DFT results

Calculations on a (110)-oriented GaZnIrTi surface (F-43m) (6.5 Å thick layer) with PBEsol+DMFT yield a Sommerfeld constant of 7.312 mJ/(mol K²). With PBEsol+DMFT, we obtain for CoAg (R-3m) a Sommerfeld constant of 93.60 mJ/(mol K²). With PBEsol+DMFT, we obtain for Hf4Fe3Pt (P4/mmm) a Sommerfeld constant of 13.656 mJ/(mol K²). Calculations on PbPd (Cmcm) with PBEsol+DMFT yield a Sommerfeld constant of 2.830 mJ/(mol K²).